Computed values

cubic Mg₄Pd₇Ga₆ (Im-3m) was studied in r2SCAN meta-GGA, where its permittivity at 633 nm (ε1) equals -15 and its permittivity at 633 nm (ε2) equals 16.
Mg3Au4Al2 (C2/m) was studied in r2SCAN meta-GGA, where its permittivity at 633 nm (ε1) equals -13 and its permittivity at 633 nm (ε2) equals 14.